{"formula": "ScSbTe3", "sg": "R3m", "case": "temperature: 300", "xc": "r2SCAN+rVV10", "lattice thermal conductivity along [001] at 300 K obtained by solving the BTE with r2SCAN force constants [W/mK]": 1.29}
{"formula": "CoTi2Se4", "sg": "C2/m", "xc": "r²SCAN", "single-crystal elastic constant C46 [GPa]": 5.5}
{"formula": "MgI2(0001) on top of RuGa2(001)", "xc": "r2SCAN+rVV10", "W_sep [J/m2]": 0.304, "shortest distance across the interface [angstrom]": 3.24, "interfacial dipole [eV]": -0.704}
{"formula": "LiScAuAl", "sg": "F-43m", "xc": "PBEsol", "calculated minimum direct band gap [eV]": 1.170}